First-principles data

r²SCAN run on tetragonal MgCaBa2 (P4mm, tetragonal) finished: formation energy = -0.02 eV per atom
r²SCAN+U+rVV10 run on Tl4VCl7 (C2/m) finished: electrons per atom (filled shells, Tl 6s) = 1.9, band centre from the valence band top (filled shells, Tl 6s) = -3.29 eV, electrons per atom (filled shells, Tl 6p) = 0.8, electrons per atom (filled shells, V 3d) = 3.4, band centre from the valence band top (filled shells, V 3d) = -2.27 eV, electrons per atom (filled shells, Cl 3p) = 5.4